Calculated properties

Crystal	Space group	Method	Result
trigonal Cd3Hg3SSe5	P3m1	Stillinger-Weber (force field)	cell volume V (12 atoms) 329.0 Å³
orthorhombic Sc3Zr3Ru3Cu2Pt	Imm2	PET-OMat-S (machine-learned potential)	unit cell volume 416.5 Å³; number of formula units Z 2; volume per atom 17.36 Å³